Computed values

* BiSn3Se6 (space group P21/m): r2SCAN+rVV10 basal spacing of the crystal 8.97 angstrom, shortest interlayer contact 3.31 angstrom